Calculated properties

HSE06 predicts that KCOF3 in P21/c has a calculated lowest direct bandgap of 8.63 eV and a calculated band gap including spin-orbit coupling of 8.63 eV.
HSE06 predicts that In2SiS in I-42d has a calculated lowest direct bandgap of 1.23 eV, a calculated band gap including spin-orbit coupling of 1.22 eV, a D$_{calc}$ of 4.43 g/cm³ and a decomposition energy (negative if stable) of 103 meV/atom.
r2SCAN gives Cs$_{3}$K$_{2}$NpO$_{6}$ in C2/m a calculated lowest direct bandgap of 1.57 eV and a calculated band gap including spin-orbit coupling of 1.24 eV.
HSE06 predicts that C$_{16}$H$_{14}$O$_{4}$S$_{2}$ in P-1 has a calculated lowest direct bandgap of 3.87 eV and a calculated band gap including spin-orbit coupling of 3.78 eV.
HSE06 gives LiUBr$_{4}$ in C2/m a calculated lowest direct bandgap of 2.21 eV.
HSEsol predicts that Ga$_{4}$SnS$_{8}$ in R3m has a calculated lowest direct bandgap of 1.66 eV, a calculated band gap including spin-orbit coupling of 1.51 eV, a D$_{calc}$ of 4.26 g/cm³ and a decomposition energy (negative if stable) of 89 meV/atom.
HSE06 predicts that RhRuF$_{6}$ in P312 has a calculated lowest direct bandgap of 2.54 eV.
HSE06 predicts that CuAu-ordered AgInSe2 in P-4m2 has a calculated lowest direct bandgap of 0.73 eV and a calculated band gap including spin-orbit coupling of 0.64 eV. As measured, AgInSe2 (chalcopyrite, I-42d) has a band gap of 1.24 eV (300 K) and a band gap of 1.24 eV (direct).
QSGW predicts that AsSeI in P2$_{1}$/c (on the r2SCAN+rVV10 structure) has a calculated lowest direct bandgap of 2.63 eV.
HSE06 gives AgScS$_{2}$ in R-3m a calculated lowest direct bandgap of 2.99 eV, a D$_{calc}$ of 4.60 g/cm³ and a decomposition energy (negative if stable) of 39 meV/atom.
HSE06 predicts that NaCo2F6 in C2/m has a calculated lowest direct bandgap of 0.46 eV.
HSE06 predicts that CsRhP$_{2}$S$_{7}$ in C2 has a calculated lowest direct bandgap of 2.71 eV and a calculated band gap including spin-orbit coupling of 2.53 eV.